We ran HSE06 on AgCu2InS4 (space group I-42m) and found that its calculated band gap is 0.00 eV.
When trigonal ZnMgC (space group P3m1) (SL with (m, n) = (3, 3)) is calculated with SevenNet-l3i5 (machine-learned potential), the bulk modulus is 120 GPa.
When hexagonal Ir3ScB2 (space group P6/mmm) is calculated with r²SCAN, the density is 13.85 g/cm³, the energy above competing phases is 57 meV/atom, the cohesive energy is 6.98 eV/atom and the states at Fermi level is 0.15 per eV per atom.
We ran PET-OMat-S (machine-learned potential) on orthorhombic PtIrNiCr (space group Pmmm) and found that its lowest optical phonon at the zone centre (negative if imaginary) is 100.5 cm⁻¹.
When tetragonal Ni9TaTi2 (space group P4/mmm) is calculated with r²SCAN, the colour CIELAB (L*) is 84, the colour CIELAB (a*) is 5, the colour CIELAB (b*) is -3 and the colour CIELAB (C*) is 6.
When monoclinic Ga2MgI8 (space group C2/m) is calculated with r2SCAN+rVV10, the mean phonon frequency (Mg) is 187 cm-1, the mean phonon frequency (Ga) is 170 cm-1 and the mean phonon frequency (I) is 77 cm-1.
We ran r2SCAN+rVV10 on Cs2CuBr4 (space group P4/mmm) and found that its mean electron effective mass is 38.00 electron masses.
We ran r²SCAN on Y6Si2TeS3 (space group C2/m) and found that its unscreened plasma energy of free electrons is 3.53 eV, its least unscreened plasma energy over polarisations is 2.80 eV, its lowest plasmon is 16.39 eV, its sunlight absorbed by an opaque piece is 61 %, its daylight through a 10 nm film is 48 % and its width of hyperbolic range is 0.00 eV.